First-principles data

We ran DFT-r2SCAN on Ge₂Ir₃O₁₀ (Cmmm, No. 65) and found that its unit cell volume is 610.2 Å³ and its number of atoms in the cell is 60. When SnCd₂PbS₄ (Pmmm, No. 47) is calculated with DFT-r2SCAN, the unit cell volume (8 atoms) is 183.1 Å³ and the volume per atom is 22.88 Å³. When NiSrSb (C2/m, No. 12) is calculated with r2SCAN+rVV10, the conventional cell volume is 300.6 Å³, the number of formula units Z is 4 and the volume per atom is 25.05 Å³. When NaRh3Cr2O8 (R3m) is calculated with PBE+U, the conventional cell volume (hexagonal axes, Z = 3) is 497.7 Å³.